According to AMSET without the carriers' screening of phonons (r2SCAN's bands fitted to HSE06's, with spin-orbit coupling), ZnPdF6 in R-3 has a μ$_{e}$ (AMSET, 900 K) of 0.0 cm²/Vs, a peak n-type thermoelectric power factor S²σ at 900 K from AMSET of 2.1 μW/(cm K²), an AMSET thermopower at n = 10¹⁹ cm⁻³ and T = 900 K of -651 μV K⁻¹, a ZT at optimal n-type doping (T = 900 K, assumed κ$_{L}$) of 0.19, an electron mobility μ$_{e}$ at 900 K along the second-highest-mobility axis (AMSET) of 0.0 cm²/Vs and an electron POP scattering rate at 900 K (undoped crystal) of 1280.3 per ps.